{"formula": "B2 CsCl", "case": "(211) face, CsCl termination above CsCl", "xc": "r2SCAN+rVV10", "filled surface-state position with respect to the VB maximum [eV]": 0.19, "mean in-plane tensile surface stress [N/m]": 0.2}
{"formula": "SrCaMg30O32", "sg": "P4/mmm", "xc": "hybrid DFT (HSE06)", "calculated SOC-corrected band gap [eV]": 6.17}
{"formula": "cubic V6GeAs", "sg": "No. 200", "case": "spin-orbit: if heavy", "xc": "r2SCAN with the coupling to phonons", "Sommerfeld constant from r2SCAN with any spin-orbit coupling correction included [mJ/(mol K²)]": 32.85}
{"formula": "rhombohedral IrZn2MgO6", "sg": "No. 146", "xc": "DFT (r2SCAN)", "bulk modulus [GPa]": 169}
{"formula": "LaMgNi2Si2", "sg": "P-3m1", "case": "(10-12) surface", "xc": "DFT (r2SCAN)", "remark": "on (10−12), nearest to La and Si", "Ea(NH3* dissociation, r2SCAN) [eV]": 1.10, "activation barrier Ea for dissociative adsorption of NH3(g) calculated with the r2SCAN functional [eV]": 0.19, "EFS(NH3 dissociation, adjacent fragments, r²SCAN) [eV]": -0.80, "energy of the NH3 dissociation transition state with the r2SCAN functional [eV]": 0.186}
{"formula": "tetragonal Rh8V", "sg": "No. 139", "xc": "HISS", "remark": "doubtful: the average over energy may be far from the value at the Fermi level itself, and can even change the other way", "DOS near EF (about ±0.2 eV) [states/eV per atom]": 0.627}
{"formula": "triclinic KEuS2O8", "sg": "No. 2", "xc": "r2SCAN shifted to the HSE06 gap", "n (λ = 589 nm, E at 20° to b)": 1.70, "RI at 589 nm (45° from the c axis)": 1.77, "n(589 nm) at 43° from the a axis": 1.83}
{"formula": "rhombohedral BaCo3V2O10H2", "sg": "No. 166", "xc": "r2SCAN+U", "electric field gradient (EFG) Vzz at barium nuclei [×10²¹ V/m²]": -17.4, "EFG asymmetry parameter η at the Ba site": 0.00, "Ba quadrupolar coupling constant CQ (absolute value) [MHz]": 99.2, "highest NQR transition frequency for Ba [MHz]": 49.6, "electric field gradient (EFG) Vzz at cobalt nuclei [×10²¹ V/m²]": 9.94, "EFG asymmetry parameter η at the Co site": 0.31}
{"formula": "AlCaLiF6 (LiCAF)", "xc": "r2SCANh", "isotropic shear modulus [GPa]": 39.6, "isotropic Young's modulus [GPa]": 101, "Poisson coefficient ν in the isotropic approximation": 0.276, "stiffness matrix element C11 [GPa]": 126, "stiffness matrix element C12 [GPa]": 45.9, "stiffness matrix element C13 [GPa]": 55.0, "observed": "Young's modulus 110 GPa (single crystal)"}
{"formula": "cubic In4Pt4Ba3", "sg": "No. 217", "xc": "DFT (r2SCAN)", "ρ [g/cm3]": 9.08, "energy above the convex hull of competing phases [meV atom⁻¹]": 59, "atomisation energy per atom [eV atom⁻¹]": 4.27, "DOS at EF [per eV per atom]": 0.32}
{"formula": "cubic Bi4Pt3La3", "sg": "No. 220", "case": "(100) face, Pt (out of LaPt) termination above 2 Bi", "xc": "r2SCAN+rVV10", "work function φ [eV]": 4.14}
{"formula": "tetragonal Co2Y5Si", "sg": "No. 140", "xc": "DFT (r2SCAN)", "logarithmic volume derivative of the magnetic moment": 1.83, "bulk modulus (K) [GPa]": 62.5}